TaTiC2 (Pmmn, orthorhombic) was studied in LDA, where its unit cell volume equals 81.99 Å³, its number of atoms in the cell equals 8 and its volume per atom equals 10.25 Å³. Within PBEsol, hcp molybdenum is found to have a unit cell volume (2 atoms) of 31.18 Å³ and a volume per atom of 15.59 Å³. Within PBE+U, MnF3 (manganese(III) fluoride) (C2/c, monoclinic) is found to have a cell volume (Z = 4) of 222.7 Å³. GdCo3B2 (P6/mmm) was studied in PBEsol, where its cell volume (Z = 1) equals 63.52 Å³.